Calculated properties

In1.75Gd0.25O3 (Ia-3), random alloy by r²SCAN => mixing energy 21.0 meV/atom, interaction parameter 0.480 eV per shared site, net spin moment 0.00 μB/atom, density 7.13 g/cm³, volume above Vegard's law 0.2 %
Mn₃Ni₀.₇₅Cu₀.₂₅N (Pm3̄m, No. 221), random solid solution by r²SCAN => mixing energy -6.1 meV/atom, interaction parameter -0.164 eV per shared site, net spin moment 0.00 μB/atom, density 6.73 g/cm³, volume above Vegard's law -0.2 %
Ti₀.₅Hf₀.₅P₂ (Pnma, No. 62), random solid solution by r²SCAN => mixing energy 22.6 meV/atom, interaction parameter 0.272 eV per shared site, density 6.31 g/cm³, volume above Vegard's law 0.6 %
CdGeAsP (I4̄2d, No. 122), random solid solution by r2SCAN+rVV10 => mixing energy 4.4 meV/atom, interaction parameter 0.035 eV per shared site, density 5.13 g/cm³, volume above Vegard's law -0.1 %